Calculated properties

Crystal  Symmetry  System  Method  Remark  Heat of formation [eV per atom]
Cu6Rh  Fmmm  -  MACE-MPA-0 (machine-learned potential)  -  0.1
NiRhRuTa  Pmmm  -  r²SCAN  -  -0.4
Au2CuIn2Sb  P-4m2  -  GGA-PBEsol  -  0.0
Pd2TaTe3  P21/m  -  r²SCAN+rVV10  -  -0.4
Ba3Cd2P4  C2/m  -  PET-OMat-S (machine-learned potential)  -  -0.7
ErKP2S7  P21/c  -  r²SCAN  -  -1.1
CoFe3O16P4  Pm  -  r²SCAN+U  -  -2.1
Na6Si2Zn  C2/m  -  r²SCAN  -  0.0
Ba2BiCdO6  R-3  -  r²SCAN+rVV10  -  -1.9
FeMn2Ni  Pmm2  -  LDA  -  -0.1
BaCeMoN4  P21/m  -  r²SCAN  -  -1.1
C18H9F4NO2  P-1  -  r²SCAN+rVV10  -  -0.2
GaPtSr  P213  -  r²SCAN  -  -0.9
MgMoPd6  P4/mmm  -  GGA-PBEsol  -  -0.3
CeNaP2Se6  P21/c  -  GGA-PBE  -  -0.8
C3MoSiTi  P3m1  -  GGA-PBEsol  -  0.1
Rh2Ru4TaW  C2/m  -  r²SCAN+SOC  -  -0.2
Pt5SiY  P4/mmm  -  r²SCAN  -  -1.0
Mg2Pb5S4Se3  R3m  -  r²SCAN  -  -0.9
Ca24O36RhRu5  P-3  -  r²SCAN  -  -2.7
Al5La2Pd3  Ibam  -  r²SCAN  -  -0.8
LaAuS  R-3m  -  r²SCAN+rVV10  -  -1.6
O21Pb4Se6V2  Fdd2  -  BEEF-vdW  -  -1.3
Fe3Mn8N8  C2/m  -  r²SCAN  -  -0.4
BaPbW2O6  Fm-3m  -  r²SCAN  -  -2.1
Cs2Lu2SSb2  I4/mmm  -  r²SCAN+rVV10  -  -1.3
CoCu8  I4/mmm  -  GGA-PBEsol  -  0.1
AuGeP3Si  Cm  -  r²SCAN  -  -0.1
HfS3SeSn  Cm  -  r²SCAN+rVV10  doubtful: it includes the strain energy of another functional's geometry  -1.2
In4SSe  R3m  1/1 SL  GGA-PBEsol  -  -0.3
Cl2I4In2Pa  C2/m  -  r²SCAN+rVV10  -  -1.1
Mo2Pd3Pt  Pmm2  -  r²SCAN  -  -0.2